orthorhombic LaScO₂Se in Cmcm, orthorhombic / r2SCAN + spin-orbit coupling / spin splitting ΔEVB: 0.00 meV / valence-band spin-splitting coefficient α: 0.00 eV Å / energy separation of the spin-split conduction bands: 0.00 meV / spin-splitting parameter α of the conduction band: 0.00 eV Å
monoclinic K₂TiSi₆O₁₅ in Cc, monoclinic / r2SCAN + spin-orbit coupling / spin splitting ΔEVB: 0.00 meV / energy separation of the spin-split conduction bands: 3 meV
CdGeTeO6 in P-31c / r2SCAN + spin-orbit coupling / spin splitting ΔEVB: 0.00 meV / valence-band spin-splitting coefficient α: 0.00 eV Å / energy separation of the spin-split conduction bands: 0.00 meV / spin-splitting parameter α of the conduction band: 0.00 eV Å
Cs3CdI5 in Pnma / r2SCAN + spin-orbit coupling / spin splitting ΔEVB: 0.00 meV / valence-band spin-splitting coefficient α: 0.00 eV Å / energy separation of the spin-split conduction bands: 0.00 meV / spin-splitting parameter α of the conduction band: 0.00 eV Å
trigonal CsK₂Bi₂Br₉ in P321, trigonal / r2SCAN + spin-orbit coupling / spin splitting ΔEVB: 20 meV / valence-band spin-splitting coefficient α: 0.09 eV Å / energy separation of the spin-split conduction bands: 24 meV / spin-splitting parameter α of the conduction band: 0.45 eV Å
Fr2PBr5 in I4mm / r2SCAN + spin-orbit coupling / spin splitting ΔEVB: 0.00 meV / energy separation of the spin-split conduction bands: 0.00 meV
rhombohedral BaPo(BO₃)₂ in R3̄, rhombohedral / r2SCAN + spin-orbit coupling / spin splitting ΔEVB: 0.00 meV / valence-band spin-splitting coefficient α: 0.00 eV Å / energy separation of the spin-split conduction bands: 0.00 meV / spin-splitting parameter α of the conduction band: 0.00 eV Å
monoclinic V₂O₃(SeO₃)₂ in P2₁/c, monoclinic / r2SCAN + spin-orbit coupling / spin splitting ΔEVB: 0.00 meV / valence-band spin-splitting coefficient α: 0.00 eV Å / energy separation of the spin-split conduction bands: 0.00 meV / spin-splitting parameter α of the conduction band: 0.00 eV Å
TlHP2O7 in P21/c / r2SCAN + spin-orbit coupling / spin splitting ΔEVB: 0.00 meV / valence-band spin-splitting coefficient α: 0.00 eV Å / energy separation of the spin-split conduction bands: 0.00 meV / spin-splitting parameter α of the conduction band: 0.00 eV Å
Cs6ZnS4 in P63mc / r2SCAN + spin-orbit coupling / spin splitting ΔEVB: 0.00 meV / energy separation of the spin-split conduction bands: 0.00 meV
NaOH·4H2O in P212121 / r2SCAN + spin-orbit coupling / spin splitting ΔEVB: 1 meV / energy separation of the spin-split conduction bands: 0.00 meV
trigonal Ba₂SnTe₃ in P3̄m1, trigonal / r2SCAN + spin-orbit coupling / spin splitting ΔEVB: 0.00 meV / valence-band spin-splitting coefficient α: 0.00 eV Å / energy separation of the spin-split conduction bands: 0.00 meV / spin-splitting parameter α of the conduction band: 0.00 eV Å
tetragonal C₁₀H₆Cl₆HgN₂ in P4̄b2, tetragonal / r2SCAN + spin-orbit coupling / spin splitting ΔEVB: 7 meV / energy separation of the spin-split conduction bands: 0.00 meV
monoclinic RbNaAuAs in P2₁/m, monoclinic / r2SCAN + spin-orbit coupling / spin splitting ΔEVB: 0.00 meV / valence-band spin-splitting coefficient α: 0.00 eV Å / energy separation of the spin-split conduction bands: 0.00 meV / spin-splitting parameter α of the conduction band: 0.00 eV Å
Ag2SiF6 in C2/m / r2SCAN + spin-orbit coupling / spin splitting ΔEVB: 0.00 meV / valence-band spin-splitting coefficient α: 0.00 eV Å / energy separation of the spin-split conduction bands: 0.00 meV / spin-splitting parameter α of the conduction band: 0.00 eV Å
C10H6N2O2 in P-1 / r2SCAN + spin-orbit coupling / spin splitting ΔEVB: 0.00 meV / valence-band spin-splitting coefficient α: 0.00 eV Å / energy separation of the spin-split conduction bands: 0.00 meV / spin-splitting parameter α of the conduction band: 0.00 eV Å
RbKSiTe2S in C2/m / r2SCAN + spin-orbit coupling / spin splitting ΔEVB: 0.00 meV / valence-band spin-splitting coefficient α: 0.00 eV Å / energy separation of the spin-split conduction bands: 0.00 meV / spin-splitting parameter α of the conduction band: 0.00 eV Å
orthorhombic BaHf₄N₆ in Cmcm, orthorhombic / r2SCAN + spin-orbit coupling / spin splitting ΔEVB: 0.00 meV / valence-band spin-splitting coefficient α: 0.00 eV Å / energy separation of the spin-split conduction bands: 0.00 meV / spin-splitting parameter α of the conduction band: 0.00 eV Å
rhombohedral HgInSCl in R3m, rhombohedral / r2SCAN + spin-orbit coupling / spin splitting ΔEVB: 5 meV / energy separation of the spin-split conduction bands: 7 meV / spin-splitting parameter α of the conduction band: 0.19 eV Å
trigonal BaSr₂Bi₂ in P3̄m1, trigonal / r2SCAN + spin-orbit coupling / spin splitting ΔEVB: 0.00 meV / valence-band spin-splitting coefficient α: 0.00 eV Å / energy separation of the spin-split conduction bands: 0.00 meV / spin-splitting parameter α of the conduction band: 0.00 eV Å
tetragonal Li₃BiO₄ in P4₂/mnm, tetragonal / r2SCAN + spin-orbit coupling / spin splitting ΔEVB: 0.00 meV / valence-band spin-splitting coefficient α: 0.00 eV Å / energy separation of the spin-split conduction bands: 0.00 meV / spin-splitting parameter α of the conduction band: 0.00 eV Å
Zn6O(BO3)3(OH) in R3c / r2SCAN + spin-orbit coupling / spin splitting ΔEVB: 4 meV / energy separation of the spin-split conduction bands: 0.00 meV
Fr2KLaCl6 in Fm-3m / r2SCAN + spin-orbit coupling / spin splitting ΔEVB: 0.00 meV / valence-band spin-splitting coefficient α: 0.00 eV Å / energy separation of the spin-split conduction bands: 0.00 meV / spin-splitting parameter α of the conduction band: 0.00 eV Å
C14H13O5P in P-1 / r2SCAN + spin-orbit coupling / spin splitting ΔEVB: 0.00 meV / valence-band spin-splitting coefficient α: 0.00 eV Å / energy separation of the spin-split conduction bands: 0.00 meV / spin-splitting parameter α of the conduction band: 0.00 eV Å